First-principles data

The Br_C defect (4-fold site) in Al6C3N2 (R-3m, no. 166) (1 in 9) was studied in HSE, where its calculated HOMO-LUMO gap equals 0.000 eV.

SrFeO3 (strontium ferrate(IV)) (C2/m, no. 12) was studied in r2SCAN+U shifted to the HSE06 gap, where its absorption threshold for vertical transitions at α = 1 μm⁻¹ equals 3.83 eV, its calculated onset–gap separation (E_onset − E_gap) equals 0.05 eV, its absorption threshold for vertical transitions at α = 10 μm⁻¹ equals 4.24 eV, its direct contribution to the absorption coefficient at 589 nm equals 0.00 per μm and its ideal solar conversion efficiency of a 0.5 micron thick PV cell without phonon-assisted absorption equals 0.2 %.

RhTl3Na2F9 (P-3m1, no. 164) was studied in HSE, where its largest sphere-integrated Rh moment magnitude equals 0.57 μ_B.

NpMgPbO6 (P-31c, no. 163) was studied in r²SCAN, where its cell volume per atom equals 12.8 Å3/atom.

Within HSE, the Te_Si defect in amorphous Si33.33O66.67 (remark: this method missed its lab check; a learned potential made the glass; HSE06 spreads holes too much in silica; often inside a band) is found to have a spread (1σ) across sites of the vertical defect level above E_v for charge 0 to -1 of 0.24 eV.

Within r²SCAN, MnNi2Al3 (P4/mmm) is found to have a d ln M/d ln V of 1.61 and a B of 130 GPa.

Within LDA (VWN), Al5Ti (Cm, no. 8) is found to have a density of electronic states g(E) within roughly 0.2 eV on either side of the Fermi level of 0.527 states/eV per atom.

Al7Ga2Mo2 (C2/m, no. 12) was studied in r²SCAN, where its Ga–Al nearest-neighbor distance equals 2.58 Å and its Mo–Al nearest-neighbor distance equals 2.59 Å.

Within r²SCAN, FePd5Cu4 (P4/mmm) is found to have a main component V_zz of the EFG tensor at Fe of 1.72 ×10²¹ V/m² and an asymmetry parameter η of the Fe EFG tensor of 0.00.

Within r²SCAN, Hf2Ni2InSb (I-42d) is found to have a formation enthalpy of -0.64 eV atom⁻¹.

Sb on Al's site in amorphous MgAl2O4 was studied in HSE (remark: this method failed its lab check; a learned potential made the glass), where its standard deviation of the thermodynamic transition level ε(+2/+1) with respect to the VBM, over sites equals 0.56 eV, its standard deviation of the thermodynamic transition level ε(+1/0) with respect to the VBM, over sites equals 0.43 eV and its standard deviation of the thermodynamic transition level ε(+2/0) with respect to the VBM, over sites equals 0.48 eV.

Within r²SCAN, Ni2La3Ge4 (C2/m, no. 12) is found to have a calculated electronic band gap of 0.00 eV.

Within r2SCAN+SOC, Fe4V5P4 (I4/m, no. 87) is found to have a spin part of the magnetisation of 0.87 T.

CaTa2O6 (P42/mnm) was studied in r²SCAN, where its modulus of rigidity equals 82.0 GPa, its Young's modulus equals 215 GPa, its negative ratio of transverse to axial strain equals 0.31, its density equals 7.31 g/cm3, its B equals 188 GPa and its A^U equals 2.0.

Within r2SCAN+SOC, Ru2SeS3 (P21, no. 4) (remark: The undoped crystal's own electrons and holes change the coefficient by 10 μV/K or more up to 10¹⁸ per cm³ at 600 K and up to 10²⁰ at 900 K, and the second set's often at heavier doping and lower temperature too. Those values, of which some even have their sign reversed, hang on the gap, and on giving electrons and holes the same relaxation time. r2SCAN usually makes a gap too narrow. HSE06 gives these bands a gap of 1.45 eV) is found to have a Seebeck coefficient along the maximum-conductivity direction at zero doping and T = 600 K of -463 μV K⁻¹, a Seebeck coefficient along the maximum-conductivity direction at zero doping and T = 900 K of -316 μV K⁻¹, a Seebeck coeff. (intrinsic, 2nd most conductive direction, 600 K) of -434 μV K⁻¹, a Seebeck coeff. (intrinsic, 2nd most conductive direction, 900 K) of -294 μV K⁻¹, an undoped Seebeck coefficient along the third-best conducting direction at 600 K of -409 μV K⁻¹ and an undoped Seebeck coefficient along the third-best conducting direction at 900 K of -278 μV K⁻¹.

Within r²SCAN, Hg4Te3S (I-42m) is found to have a cell volume per atom of 32.9 Å3/atom.

Within r2SCAN+rVV10, Mn3Cs2S4 (Ibam, no. 72) (at 300 K) is found to have a third-order force as a percentage of the second-order force for classical thermal displacements of 22, a four-phonon percentage of the total scattering rate of heat-carrying phonons of 9 and a percentage contribution of tunneling to thermal conductivity of 7.

K2ThSe3 (C2/m) was studied in r2SCAN+SOC, where its VB spin splitting equals 0.00 meV, its VB spin-splitting coefficient α equals 0.00 eV Å, its energy separation of the spin-split conduction bands equals 0.00 meV and its SOC-induced spin-splitting parameter α (conduction band) equals 0.00 eV Å.

Rb2UPuS4 (P2/m) was studied in r2SCAN+rVV10, where its on-site magnetic moment m_U equals 2.49 μ_B and its on-site magnetic moment m_Pu equals 4.86 μ_B.

Within r2SCAN+rVV10, Sr2MgBi2 (Cmc21) is found to have a heat capacity per unit mass at constant volume and 298 K of 0.196 kJ/(kg K).

ScZn2LiO4 (I-42m, no. 121) was studied in HSE (remark: without LO-TO splitting), where its maximum zone-center phonon frequency (no LO-TO splitting) equals 629 cm-1.

Within optB88-vdW, TiNbSi (I4/mmm, no. 139) (on the lattice of ZrTiSi) is found to have a density of electronic states g(E) within roughly 0.2 eV on either side of the Fermi level of 0.761 states/eV per atom.

Bi2TmO4Br (P4/mmm, no. 123) was studied in r²SCAN (remark: 4f levels left out), where its energy above the ground-state hull equals 0.0 meV/atom, its density equals 8.87 g/cm3 and its heat of formation with spin-orbit effects included equals -2.113 eV atom⁻¹.

Within r²SCAN, Zn2NiMg2 (Ibam, no. 72) is found to have a ρλ product along the least favorable axis of 23.7 ×10⁻¹⁶ Ω m².

Sr2CoWO6 (strontium cobalt tungstate) (C2/m, no. 12) was studied in r2SCAN+U, where its band gap pressure coefficient equals -25.5 meV/GPa, its calculated change in band gap per unit volumetric strain equals 3.80 eV, its calculated hydrostatic deformation potential of the lowest direct gap (dE/d ln V) equals 3.16 eV, its d ln M/d ln V equals 0.00 and its B equals 149 GPa.

Mg2Au9Zn (P4/mmm) was studied in r²SCAN, where its Au-5d N(E_F) per eV per Au atom equals 0.095 and its Zn-3d N(E_F) per eV per Zn atom equals 0.003.

Within HSE, the F_O defect in NaPrSe2O8 (P-1, no. 2) (site 2i at 0.44 0.41 0.18) (remark: 4f levels left out) is found to have a (+/-) CTL above the VBM of 2.86 eV and a (+/-) CTL below the CBM of 2.92 eV.

AuVNb (P-1, no. 2) was studied in r²SCAN, where its calculated electronic band gap equals 0.00 eV.

Fe3Ge (Pm-3n, no. 223) was studied in r²SCAN, where its optical dielectric constant (real part, 633 nm) equals -4.1 and its imaginary relative permittivity (2nk) at 633 nm equals 30.

Li4Mn3Fe(BO3)4 (P1) was studied in HSE, where its largest sphere-integrated Mn moment magnitude equals 4.14 μ_B and its largest sphere-integrated Fe moment magnitude equals 3.37 μ_B.

Within r²SCAN, π-erbium orthoborate is found to have an RMS atomic displacement (O, a axis, 298 K) of 0.070 Å, an rms displacement of O along the b axis at 298 K of 0.070 Å and an O c-axis RMS displacement at 298 K of 0.066 Å.

GaNi4Ca2P3 (P-4m2, no. 115) was studied in r²SCAN, where its Ni–P nearest-neighbor distance equals 2.26 Å, its Ni–Ga nearest-neighbor distance equals 2.34 Å and its Ca–P nearest-neighbor distance equals 2.98 Å.